crystal & symmetry & system & method & result \\
\hline
C9H10N2O & P-1 & - & r2SCAN+rVV10 & CBM effective mass 6.40 m_0 \\
Fd-3m Si(110) on R-3m RbLaO2(10-14), fit 2 & - & - & r2SCAN+rVV10 with HSE06 band edges & valence band discontinuity ΔE$_{v}$ (positive if higher in Si) 1.30 eV; conduction band discontinuity ΔE$_{c}$ (positive if higher in Si) -2.33 eV \\
MgZrPd$_{2}$ & #107 & - & EAM (force field) & Debye temperature Θ$_{D}$ from the average sound velocity 243.6 K \\
spinel hafnium(IV) nitride & - & T/K = 600 & r²SCAN & frequency at 50% cumulative lattice thermal conductivity 51 cm⁻¹; frequency at 90% cumulative lattice thermal conductivity 197 cm⁻¹ \\